* Ru$_3$FeSc$_2$ (space group R-3m): r²SCAN + spin-orbit coupling spin magnetisation 0.27 T
* In$_2$CrTi$_3$C$_2$ (space group P3m1): r²SCAN + spin-orbit coupling spin magnetisation 0.19 T
* FeNa$_2$H$_2$F$_8$ (space group C2/m): r²SCAN + spin-orbit coupling spin magnetisation 0.33 T
* Cr3Co3B4 (space group Amm2): r²SCAN + spin-orbit coupling spin magnetisation 0.36 T
* Co$_4$SrB$_4$ (space group P4$_2$/n): r²SCAN + spin-orbit coupling spin magnetisation 0.25 T
* Ni$_{14}$FeV (space group P4/mmm): r²SCAN + spin-orbit coupling spin magnetisation 0.74 T
* CrNbSi (space group P-62m): r²SCAN + spin-orbit coupling spin magnetisation 0.58 T
* PtNi$_{14}$Ge (space group Amm2): r²SCAN + spin-orbit coupling spin magnetisation 0.64 T
* Co$_6$Mn$_5$Cr (space group Immm): r²SCAN + spin-orbit coupling spin magnetisation 1.86 T
* PdNi$_4$Hf (space group F-43m): r²SCAN + spin-orbit coupling spin magnetisation 0.19 T
* Co$_5$Fe$_5$V$_2$Y (space group Imm2): r²SCAN + spin-orbit coupling spin magnetisation 1.18 T
* Ni4N (space group Pm-3m): r²SCAN + spin-orbit coupling spin magnetisation 0.18 T